DFT results

crystal & symmetry & method & cell volume V (16 atoms) [Å³] \\
\hline
Pb₃Y₅ & P6₃/mcm, hexagonal & PBEsol & 452.4 \\